PBEsol with the coupling to phonons run on rock-salt YS (space group Fm-3m) finished: electronic heat capacity coefficient γ_el = 3.33 mJ/(mol K²) [experiment: Sommerfeld coefficient = 3 mJ/(mol K²) (single crystal, low-temperature specific heat)]
PBEsol with the coupling to phonons run on cubic Laves phase lanthanum dialuminide (space group Fd-3m) finished: electronic heat capacity coefficient γ_el = 7.60 mJ/(mol K²) [experiment: Sommerfeld coefficient = 11.01 mJ/(mol K²) (cubic Laves, specific heat)]